Simulation summary

compound  space group  case  theory  remark  result
RbBaTaO4  P21/m  -  r2SCAN+rVV10  -  effective hole mass parallel to b 5.8 mₑ; hole mass along the a-axis 23 mₑ
ZnCl6  P-1  -  HSE06  -  calculated minimum direct band gap 3.65 eV; calculated Eg (with SOC) 3.48 eV
CdGa4As4S  R3m  substitutional F on the S site (F_S)  HSE06  -  (1+/1-) level relative to the valence band maximum 1.12 eV; (1+/1-) level's depth below the conduction band minimum 0.12 eV
Ca2Cu4Te3Se  Cm  at 1.5 GPa  HSE06  -  average volume per atom 22.6 Å3/atom
C26H24N2O4  P-1  -  r2SCAN+rVV10  -  electron effective mass 3.80 mₑ
Y8RhPd2  C2/m  -  r2SCAN  -  46 component of the elastic stiffness tensor in Voigt notation 5.2 GPa
Rb2MnS2  Ibam  -  r2SCAN+rVV10  -  electron effective mass 0.42 mₑ
Si19Te8  R3c  -  an optimally tuned hybrid (PBE-based, with a spin-orbit correction)  -  offset of the lowest direct gap above the band gap, calculated with the optimally tuned hybrid 0.00 eV
CsTlThTe3  P21/m  -  r2SCAN+rVV10  -  electron occupation of the 5p subshell per cesium atom 6.0; barycentre of the filled part of the Cs 5p band referenced to the valence band edge Ev -8.91 eV; electron occupation of the 6s subshell per thallium atom 1.8; barycentre of the filled part of the Tl 6s band referenced to the valence band edge Ev -4.84 eV; electron occupation of the 6p subshell per thallium atom 1.4; electron occupation of the 6d subshell per thorium atom 2.4
YRh6Zn5  Immm  -  r2SCAN  -  spectral width of the hyperbolic regime 0.00 eV; mean interband ε″ (800–2500 nm) 28
FeNi15Ge4  P4/mmm  -  r2SCAN  -  mean Bader charge on iron atoms 0.55 e; mean Bader charge on nickel atoms -0.09 e; mean Bader charge on germanium atoms 0.21 e
Ta3W2Pd  P4/mmm  -  r2SCAN  -  average QTAIM atomic volume of Ta 14.7 Å3; average QTAIM atomic volume of W 18.7 Å3; average QTAIM atomic volume of Pd 19.1 Å3
TlAgS  Pnma  -  r2SCAN + SOC  The undoped crystal's own electrons and holes change the coefficient by 10 μV/K or more up to 10¹⁸ per cm³ at 600 K and up to 10¹⁹ at 900 K, and the second set's often at heavier doping and lower temperature too. Those values, of which some even have their sign reversed, hang on the gap, and on giving electrons and holes the same relaxation time. r2SCAN usually makes a gap too narrow. HSE06 gives these bands a gap of 0.98 eV  c-axis electrical conductivity per relaxation time σ/τ of the undoped material at 300 K 4.4e-05 ×10¹⁸ per Ω m s; c-axis electrical conductivity per relaxation time σ/τ of the undoped material at 600 K 0.024 ×10¹⁸ per Ω m s; c-axis electrical conductivity per relaxation time σ/τ of the undoped material at 900 K 0.25 ×10¹⁸ per Ω m s
CuFeRh4O8  F-43m  -  HSE06  -  calculated band gap 1.53 eV
Tl6Se2S  C2/m  -  r2SCAN+rVV10  -  average QTAIM atomic volume of Tl 30.0 Å3; average QTAIM atomic volume of Se 31.8 Å3; average QTAIM atomic volume of S 27.8 Å3
Na2YbCdSb2  Pmc21  electron carriers  r2SCAN + SOC  The undoped crystal's own electrons and holes change the coefficient by 10 μV/K or more up to 10²⁰ per cm³ at 300 K, up to 10²⁰ at 600 K and up to 10²¹ at 900 K, and the second set's often at heavier doping and lower temperature too. Those values hang on the overlap, and on giving electrons and holes the same relaxation time. r2SCAN can close a real gap. HSE06 gives these bands a gap of 0.68 eV  thermopower at 900 K for a doping level of 1e+18 cm⁻³ -114 μV/K; thermopower at 900 K for a doping level of 1e+19 cm⁻³ -114 μV/K; thermopower at 900 K for a doping level of 1e+20 cm⁻³ -112 μV/K; thermopower at 900 K for a doping level of 1e+21 cm⁻³ -92 μV/K
InMnGaF6  P312  +1.5% biaxial strain in the (0001) plane  PBEsol0  -  lowest optical phonon frequency at Γ (imaginary shown as negative) 51.04 1/cm
La2FeInO6  P21/c  -  r2SCAN+U  -  magnetization M 0.00 μB/atom
Ca2Al2SiO7 (C2AS)  P21  -  r2SCAN  signs depend on the cell's orientation  piezoelectric matrix element d14 (strain-charge form) -0.8 pC/N; piezoelectric matrix element d16 (strain-charge form) 1.2 pC/N; piezoelectric matrix element d21 (strain-charge form) -0.5 pC/N; piezoelectric matrix element d22 (strain-charge form) -0.4 pC/N; piezoelectric matrix element d23 (strain-charge form) 0.2 pC/N; piezoelectric matrix element d25 (strain-charge form) 3.8 pC/N
orthorhombic Zn2SnO4(011) [spinel (111)] on orthorhombic InVO4(011)  -  -  r2SCAN+rVV10  -  ideal work of separation 2.02 J/m²; minimum interfacial distance 1.86 Å; interface dipole Δ 0.43 eV
bcc Nb(100) on hexagonal Ti5Si3(10-10)  -  -  r2SCAN+rVV10  -  ideal work of separation 4.10 J/m²; minimum interfacial distance 2.45 Å; contact potential difference -0.08 eV
AgNiPdO4  Imma  -  r2SCAN+U  -  B/G 6.15; longitudinal sound velocity vL 5.15 km s⁻¹; transverse acoustic velocity 1.88 km s⁻¹; mean sound speed 2.14 km s⁻¹; Debye temp. 281 K; amorphous limit of the lattice thermal conductivity 0.97 W/mK
Fm-3m GeTe(100) on P63/mmc InSe(0001), fit 2  -  -  r2SCAN+rVV10  -  ideal work of separation 0.284 J/m²; minimum interfacial distance 3.54 Å; interface dipole Δ -0.0827 eV
CaBrCl (calcium bromide chloride)  P21/m  -  r2SCAN+rVV10 shifted to the HSE06 gap  -  direct absorption onset at α = 1 μm⁻¹ 6.44 eV; calculated absorption onset energy minus bandgap 0.47 eV; direct absorption onset at α = 10 μm⁻¹ 6.78 eV; direct optical absorption coefficient α at λ = 589 nm 0.00 per μm; ideal PCE at 0.5 μm absorber thickness (direct transitions only) 0.0 %
InSiTe3  C2/m  In vacancy (V_In)  r2SCAN+rVV10 with HSE06 band edges  further charges may be stable  full width at half maximum of the emission band at 300 K for hole capture at charge 0 0.28 eV
N-melilite (Y2Si3O3N4)  -  -  r2SCAN  -  shear modulus μ 102 GPa; elastic modulus 255 GPa
Ti3Ir2Pt  P4/mmm  -  r2SCAN  -  DOS at the Fermi level 0.72 per eV per atom
Mn2FePt  I-4m2  -  r2SCAN  -  minimum manganese–iron bond distance d_min 2.65 Å; minimum manganese–platinum bond distance d_min 2.65 Å
RuNi5  Amm2  +3.6% biaxial strain in the (010) plane  PBEsol  -  calculated band gap 0.00 eV
Ca2NiWO6  P21/c  -  r2SCAN+U  -  bulk elastic modulus 160 GPa
tetragonal ZrO2(101) on scheelite-type ZrGeO4(112), lattice match 2  -  -  r2SCAN+rVV10  -  ideal work of separation 2.86 J/m²; minimum interfacial distance 1.80 Å; interface dipole Δ -0.245 eV
CaCuAg  P21/c  -  r2SCAN  -  nearest-neighbour Cu–Cu distance 2.42 Å; minimum copper–silver bond distance d_min 2.61 Å; minimum calcium–copper bond distance d_min 3.01 Å